Formula, Symmetry, Theory, Result
BeTe5Zn4, "I-4, No. 82", r2SCAN+rVV10, unit cell volume (20 atoms) 537.2 Å³
Pb2HfTiO6, P4mm, MACE-MPA-0 (machine-learned potential), unit cell volume 139.6 Å³; number of formula units Z 1
La7LuCu16O32, C2, hybrid DFT (HSE06), unit cell volume (112 atoms) 1324 Å³; volume per atom 11.82 Å³
MgS4SeZn4, "R3m, No. 160", DFT (PBEsol), volume of the conventional unit cell (hexagonal axes) 614.1 Å³; number of atoms in the cell 30; volume per atom 20.47 Å³